First-principles data

* Ca3PN (R-3c): r²SCAN, of the electrons alone, at long wavelengths optical refractive index 2.611, refractive index anisotropy (Δn) 0.012